First-principles data

Formula & Symmetry & System & measured & Functional & Remark & Result \\
\hline
marcasite cobalt disulfide & - & - & CoS2 (pyrite, Pa-3): saturation moment per atom = 0.293 μB & r2SCAN meta-GGA & - & saturation magnetisation μ_0M_s 0.27 T; DOS spin polarization at E$_F$ 100 % \\
FeCa$_5$O$_6$ & No. 12 & - & - & r²SCAN+U & - & principal component of the electric field gradient at the iron site 15.0 ×10²¹ V/m²; asymmetry parameter of the electric field gradient at Fe 0.05 \\
ZnAu$_4$Mg$_2$Ba & No. 166 & - & - & r2SCAN meta-GGA & - & resistivity × MFP, worst axis 38.5 ×10⁻¹⁶ Ω m² \\
ScMgCsBr$_6$ & No. 149 & - & - & r²SCAN+rVV10 & - & ΔE$_{hull}$ 48 meV/atom; cohesive energy 3.63 eV per atom; mass per unit volume 3.44 g/cm3 \\
AuYLa$_2$Te$_5$ & No. 36 & - & - & r²SCAN+SOC & - & valence-band spin-splitting energy 32 meV; coefficient α of the SOC-induced valence-band spin splitting 0.85 eV Å; conduction-band spin splitting 0.00 meV \\
La2Pt2O7 & Fd-3m & - & - & the study of doping limits (r²SCAN, against HSE06's band edges) & - & p-type Fermi-level pinning energy above the valence-band maximum -0.60 eV \\
Ag$_7$Cs$_3$ & No. 65 & - & - & r²SCAN with the coupling to phonons & - & linear specific heat coefficient γ$_{el}$ (r2SCAN, incl. any SOC correction) 9.04 mJ/(mol K²) \\
Rb2MgZr2Se6 & C2/m & - & - & r²SCAN+rVV10 & - & m$_h$* along b 0.41 m₀; hole mass along the a-axis 0.47 m₀; hole effective mass perpendicular to the ab plane 19 m₀ \\
Ba$_4$AsTe$_2$I & No. 139 & in the unit cell of Ba$_4$SbTe$_2$I & - & HSE06 hybrid DFT & - & theoretical minimum direct band gap 1.558 eV; directionally averaged hole effective mass (harmonic mean) 0.574 m₀ \\
AgLaBaTeSe$_2$ & No. 63 & - & - & r²SCAN+rVV10 & elastically unstable & C44 -17.8 GPa; C55 22.0 GPa; C66 30.7 GPa \\
GaPd$_9$Sb$_2$ & No. 123 & - & - & r2SCAN meta-GGA & - & abs. cross section per particle volume (small sphere in water, 400–700 nm) 12 μm²/μm³; abs. cross section per particle volume (small sphere in water, 700–1350 nm) 2.8 μm²/μm³ \\
AgCaGe$_2$O$_6$ (010) surface & No. 15 & outermost layer 2 O, subsurface Ag, from the bulk band edges & - & r2SCAN meta-GGA & - & VBM depth below vacuum 6.63 eV \\
CuAtO$_4$H & No. 62 & - & - & r²SCAN+U & - & principal component of the electric field gradient at the hydrogen site 3.19 ×10²¹ V/m²; asymmetry parameter of the electric field gradient at H 0.03; H quadrupolar coupling constant C$_Q$ (absolute value) 0.220 MHz; max. NQR freq. (H) 0.167 MHz \\
HfSc$_4$N$_4$ & No. 166 & - & - & r2SCAN meta-GGA & - & plasma frequency along the a axis 4.3 eV; ħω_p,c 1.9 eV \\
UPdCl$_6$ & No. 12 & - & - & r²SCAN+rVV10 & - & ΔE$_{hull}$ 49 meV/atom; cohesive energy 3.89 eV per atom; mass per unit volume 4.45 g/cm3; formation energy with SOC -1.609 eV per atom \\
IrTe6I3 & R-3c & - & - & r²SCAN+rVV10 & - & vibrational free energy F$_{vib}$ at T = 50 K 17 meV/atom; vibrational free energy F$_{vib}$ at T = 100 K 9 meV/atom; vibrational free energy F$_{vib}$ at T = 200 K -22 meV/atom; vibrational free energy F$_{vib}$ at T = 298 K -64 meV/atom; vibrational free energy F$_{vib}$ at T = 600 K -239 meV/atom; vibrational free energy F$_{vib}$ at T = 1000 K -532 meV/atom \\
Pd$_6$TiLi & No. 123 & - & - & r2SCAN meta-GGA & - & shear modulus μ 56 GPa; elastic modulus 150 GPa \\
half-Heusler SnCoV & - & - & - & DFT-LDA & doubtful & directionally averaged hole effective mass (harmonic mean) 1.497 m₀ \\
Zn$_4$Mn$_2$Sc & No. 139 & - & - & GGA-PBEsol & not the ground state; without LO-TO splitting & highest phonon wavenumber at q = 0 (without LO–TO splitting) 291 cm⁻¹ \\
Al4C2SeS & I-4 & - & - & r2SCAN meta-GGA & - & C16 0.2 GPa \\
AuSr$_2$ & No. 36 & - & - & r2SCAN meta-GGA & - & theoretical energy gap including spin-orbit interaction 0.00 eV \\
Rh$_5$HfP & No. 123 & - & - & r2SCAN meta-GGA & - & ⟨q$_{Bader}$⟩(Hf) 1.81 e; ⟨q$_{Bader}$⟩(Rh) -0.36 e; ⟨q$_{Bader}$⟩(P) -0.03 e \\
Zn$_3$AuAg$_4$ & No. 25 & - & - & r2SCAN meta-GGA & - & real permittivity ε′ at 633 nm -20; imaginary part of the dielectric function at 633 nm 9.3 \\
Zn$_5$Ir$_3$ & No. 65 & - & - & r2SCAN meta-GGA & - & electronic density of states N(E$_F$) with SO coupling 0.37 per eV per atom; cohesive energy including spin-orbit coupling 3.53 eV per atom \\